First-principles data

We ran DFT (r2SCAN) on magnesium vanadium oxide (Mg3VO4) (P2/c, #13) (start: r²SCAN) and found that its starting DFT (r2SCAN) gap for G0W0 is 2.17 eV.
We ran DFT (r2SCAN) on strontium vanadium oxide (SrV2O5) (Pmmn, #59) (start: r²SCAN) and found that its starting DFT (r2SCAN) gap for G0W0 is 1.18 eV.